Simulation summary

tetragonal Co₂B (I4/mcm) / AM05 / net moment 1.73 μB/formula unit
monoclinic Zr₂SeS₂ (C2/m) / r2SCAN / net moment 0.00 μB/formula unit
RuIr (P-6m2) / r2SCAN / net moment 0.00 μB/formula unit
tetragonal Ti₂ON (P4/mmm) / r2SCAN (remark: the magnetic order is undecided) / net moment 0.00 μB/formula unit
tetragonal Ta₅WTe₂ (P4mm) / r²SCAN+rVV10 / net moment 0.00 μB/formula unit
orthorhombic Be₂InAsTe₂ (Cmc2₁) / r²SCAN+rVV10 / net moment 0.00 μB/formula unit
orthorhombic BaHgS₂ (Pmc2₁) / r2SCAN / net moment 0.00 μB/formula unit
WNi2Os (Pmmn) / r2SCAN / net moment 0.00 μB/formula unit
cubic ZrNiCuSn (F4̄3m) / PBE / net moment 0.00 μB/formula unit
trigonal Co₃AgAl₄ (P3m1) / r2SCAN (remark: another spin order may be lower) / net moment 4.75 μB/formula unit
triclinic Sb(N₃)₃ (P1̄) / r²SCAN+rVV10 / net moment 0.00 μB/formula unit
monoclinic V₃Se₅ (C2/c) / r²SCAN+rVV10 / net moment 5.01 μB/formula unit